Computed values

1. LaPt2Al (P63/mmc): r2SCAN meta-GGA volume of the conventional unit cell (8 atoms) 166.8 Å³
2. SrPb (Cmcm): MACE-MPA-0 (machine-learned potential) unit-cell volume (Z = 4) 297.6 Å³, volume per atom 37.20 Å³
3. Pd3Au2Zn2 (C2/m): r2SCAN meta-GGA unit cell volume (14 atoms) 214.1 Å³
4. Sn3Si3N8 (Pm): GGA-PBEsol unit cell volume (14 atoms) 185.3 Å³
5. La4SbSe3 (I4/mmm): r²SCAN+rVV10 unit-cell volume 477.9 Å³, number of atoms in the cell 16
6. Hf2SnSiO8 (Cmm2): GGA-PBEsol unit cell volume (24 atoms) 266.5 Å³
7. Rb2MnCrO4 (I-4): r2SCAN meta-GGA conventional cell volume 271.4 Å³, number of atoms in the cell 16, volume per atom 16.96 Å³
8. NaBC (P63/mmc): GGA-PBEsol unit cell volume 56.77 Å³, number of atoms in the cell 6